rhombohedral Ag₂BiCl₆Li (R3, no. 146); r2SCAN+D4; total (electronic + ionic) dielectric constant 15